Simulation summary

According to DFT-r2SCAN, CuPSe2 (Pnma, No. 62) has a field gradient Vzz (Cu) of -3.03 ×10²¹ V/m², a field gradient's asymmetry (Cu) of 0.53, a quadrupole coupling size (Cu) of 16.1 MHz, a highest NQR line (Cu) of 8.43 MHz, a field gradient Vzz (P) of -2.70 ×10²¹ V/m² and a field gradient's asymmetry (P) of 0.50. According to DFT-r2SCAN, Ti3Ir2Zn (P-3m1) has a field gradient Vzz (Zn) of -1.39 ×10²¹ V/m², a field gradient's asymmetry (Zn) of 0.00, a quadrupole coupling size (Zn) of 4.11 MHz and a highest NQR line (Zn) of 1.23 MHz. At the r2SCAN+rVV10 level, ZnC6H2O4N2·2H2O (P-1, No. 2) shows a field gradient Vzz (Zn) of 3.04 ×10²¹ V/m², a field gradient's asymmetry (Zn) of 0.90, a quadrupole coupling size (Zn) of 8.96 MHz, a highest NQR line (Zn) of 2.41 MHz, a field gradient Vzz (N) of -8.21 ×10²¹ V/m² and a field gradient's asymmetry (N) of 0.43. At the DFT-r2SCAN level, V5WRu6 (P2/m) shows a field gradient Vzz (W) of -13.2 ×10²¹ V/m² and a field gradient's asymmetry (W) of 0.05. According to DFT-r2SCAN, YSc3Ir2 (Pmc21, No. 26) has a field gradient Vzz (Y) of -1.49 ×10²¹ V/m² and a field gradient's asymmetry (Y) of 0.88. At the r2SCAN+rVV10 level, C13H18N2O (P21, No. 4) shows a field gradient Vzz (O) of -14.6 ×10²¹ V/m², a field gradient's asymmetry (O) of 0.41, a quadrupole coupling size (O) of 9.02 MHz and a highest NQR line (O) of 2.62 MHz. According to DFT-r2SCAN, Ca8CuSn2 (C2/m) has a field gradient Vzz (Cu) of -0.69 ×10²¹ V/m², a field gradient's asymmetry (Cu) of 0.42, a quadrupole coupling size (Cu) of 3.69 MHz, a highest NQR line (Cu) of 1.90 MHz, a field gradient Vzz (Sn) of 5.67 ×10²¹ V/m² and a field gradient's asymmetry (Sn) of 0.91. According to r2SCAN+U, LiMn3(HSeO3)6(SeO3)2 (R-3, No. 148) has a field gradient Vzz (Li) of -0.022 ×10²¹ V/m², a field gradient's asymmetry (Li) of 0.00, a quadrupole coupling size (Li) of 0.021 MHz, a highest NQR line (Li) of 0.010 MHz, a field gradient Vzz (Mn) of -1.17 ×10²¹ V/m² and a field gradient's asymmetry (Mn) of 0.80. At the r2SCAN+rVV10 level, Sn3Bi4 (P-43m, No. 215) shows a field gradient Vzz (Sn) of 2.48 ×10²¹ V/m², a field gradient's asymmetry (Sn) of 0.00, a field gradient Vzz (Bi) of -6.89 ×10²¹ V/m², a field gradient's asymmetry (Bi) of 0.00, a quadrupole coupling size (Bi) of 70.3 MHz and a highest NQR line (Bi) of 11.7 MHz. According to r2SCAN+rVV10, MgAs2S4 (C2/m, No. 12) has a field gradient Vzz (Mg) of 1.09 ×10²¹ V/m², a field gradient's asymmetry (Mg) of 0.23, a quadrupole coupling size (Mg) of 5.23 MHz, a highest NQR line (Mg) of 1.55 MHz, a field gradient Vzz (As) of -18.4 ×10²¹ V/m² and a field gradient's asymmetry (As) of 0.23. According to r2SCAN+rVV10, ordered LiI0.5Br0.5 (P3m1, No. 156) has a field gradient Vzz (I) of 4.81 ×10²¹ V/m², a field gradient's asymmetry (I) of 0.00, a quadrupole coupling size (I) of 80.1 MHz, a highest NQR line (I) of 24.0 MHz, a field gradient Vzz (Br) of -2.91 ×10²¹ V/m² and a field gradient's asymmetry (Br) of 0.00. At the DFT-r2SCAN level, ZrNbNiSi2 (C2/m) shows a field gradient Vzz (Zr) of -0.84 ×10²¹ V/m², a field gradient's asymmetry (Zr) of 0.35, a quadrupole coupling size (Zr) of 3.57 MHz, a highest NQR line (Zr) of 1.05 MHz, a field gradient Vzz (Nb) of 3.98 ×10²¹ V/m² and a field gradient's asymmetry (Nb) of 0.99. According to DFT-r2SCAN, Ca2GaRhO6 (P21/c, No. 14) has a field gradient Vzz (Ca) of -2.25 ×10²¹ V/m², a field gradient's asymmetry (Ca) of 0.28, a quadrupole coupling size (Ca) of 2.22 MHz, a highest NQR line (Ca) of 0.471 MHz, a field gradient Vzz (Ga) of -1.49 ×10²¹ V/m² and a field gradient's asymmetry (Ga) of 0.93. At the r2SCAN+rVV10 level, RbAcGeSe4 (P21/m) shows a field gradient Vzz (Ge) of -2.47 ×10²¹ V/m², a field gradient's asymmetry (Ge) of 0.93, a quadrupole coupling size (Ge) of 11.7 MHz and a highest NQR line (Ge) of 1.81 MHz. According to r2SCAN+rVV10, Cs2CdGeS4 (Fddd) has a field gradient Vzz (Ge) of -0.28 ×10²¹ V/m², a field gradient's asymmetry (Ge) of 0.92, a quadrupole coupling size (Ge) of 1.33 MHz, a highest NQR line (Ge) of 0.206 MHz, a field gradient Vzz (S) of 12.6 ×10²¹ V/m² and a field gradient's asymmetry (S) of 0.72. At the DFT-r2SCAN level, Hf4AlGe7 (I-4m2) shows a field gradient Vzz (Al) of -1.88 ×10²¹ V/m², a field gradient's asymmetry (Al) of 0.00, a quadrupole coupling size (Al) of 6.68 MHz and a highest NQR line (Al) of 2.00 MHz. At the DFT-r2SCAN level, KRaBiTeO6 (P4/nmm, No. 129) shows a field gradient Vzz (K) of 0.107 ×10²¹ V/m², a field gradient's asymmetry (K) of 0.00, a quadrupole coupling size (K) of 0.156 MHz, a highest NQR line (K) of 0.078 MHz, a field gradient Vzz (Ra) of -2.37 ×10²¹ V/m² and a field gradient's asymmetry (Ra) of 0.00. At the DFT-r2SCAN level, Zr3InN (R-3c) shows a field gradient Vzz (Zr) of -14.2 ×10²¹ V/m², a field gradient's asymmetry (Zr) of 0.09, a quadrupole coupling size (Zr) of 60.4 MHz, a highest NQR line (Zr) of 18.1 MHz, a field gradient Vzz (In) of -3.88 ×10²¹ V/m² and a field gradient's asymmetry (In) of 0.00. According to r2SCAN+U, Sr2UNpO6 (P21/c, No. 14) has a field gradient Vzz (Sr) of -5.93 ×10²¹ V/m², a field gradient's asymmetry (Sr) of 0.45, a quadrupole coupling size (Sr) of 43.8 MHz and a highest NQR line (Sr) of 7.17 MHz. At the DFT-r2SCAN level, Sc3AuAl3Ge2 (P-62m, No. 189) shows a field gradient Vzz (Sc) of 0.30 ×10²¹ V/m², a field gradient's asymmetry (Sc) of 0.36, a quadrupole coupling size (Sc) of 1.59 MHz, a highest NQR line (Sc) of 0.336 MHz, a field gradient Vzz (Al) of -0.72 ×10²¹ V/m² and a field gradient's asymmetry (Al) of 0.05. According to DFT-r2SCAN, ordered Cr2Sn0.5Ge0.5C (P-6m2, No. 187) has a field gradient Vzz (Sn) of -23.3 ×10²¹ V/m², a field gradient's asymmetry (Sn) of 0.00, a field gradient Vzz (Ge) of -18.7 ×10²¹ V/m², a field gradient's asymmetry (Ge) of 0.00, a quadrupole coupling size (Ge) of 88.7 MHz and a highest NQR line (Ge) of 14.8 MHz. At the r2SCAN+U level, Fe3BO6 (Pnma) shows a field gradient Vzz (B) of -0.48 ×10²¹ V/m², a field gradient's asymmetry (B) of 0.40, a quadrupole coupling size (B) of 0.469 MHz and a highest NQR line (B) of 0.241 MHz. At the DFT-r2SCAN level, RbSrGaF6 (P312) shows a field gradient Vzz (Rb) of -1.63 ×10²¹ V/m², a field gradient's asymmetry (Rb) of 0.00, a quadrupole coupling size (Rb) of 5.26 MHz, a highest NQR line (Rb) of 2.63 MHz, a field gradient Vzz (Sr) of 9.55 ×10²¹ V/m² and a field gradient's asymmetry (Sr) of 0.00. According to r2SCAN+rVV10, Sn4Bi2P (R-3m) has a field gradient Vzz (Bi) of 3.76 ×10²¹ V/m², a field gradient's asymmetry (Bi) of 0.00, a quadrupole coupling size (Bi) of 38.4 MHz, a highest NQR line (Bi) of 6.40 MHz, a field gradient Vzz (P) of -2.79 ×10²¹ V/m² and a field gradient's asymmetry (P) of 0.00.